Calculated properties

compound, space group, method, resistivity times mean free path along worst axis [×10⁻¹⁶ Ω m²]
calcium magnesium scandium selenide (Ca2MgScSe4), "P2/m, monoclinic", r²SCAN, 33.5
yttrium gold silicide (Y3Au7Si4), "C2/m, monoclinic", r²SCAN, 29.4
HoNiGa2 intermetallic, "Cmcm, orthorhombic", r²SCAN, 23.3
titanium tantalum gallium carbide (TiTa3Ga2C2), "P3m1, trigonal", r²SCAN, 28.7
calcium zinc silicide (CaZn6Si2), "P4/mmm, tetragonal", r²SCAN, 16.0
CaCuAl3 intermetallic, "Pnma, orthorhombic", r²SCAN, 63.1
ScMg2In intermetallic, "P4/mmm, tetragonal", r²SCAN, 15.2
Y3In2Al, P4/mmm, r²SCAN, 29.3